DFT results

Calculations on orthorhombic strontium hafnium titanium oxide (Sr2HfTiO6) (Amm2) with GGA-PBEsol yield a cell volume V (20 atoms) of 259.8 Å³.
Calculations on triclinic Cd2SiGePAs3 (P1) with r2SCAN0 yield a unit cell volume of 187.6 Å³ and a number of atoms in the cell of 8.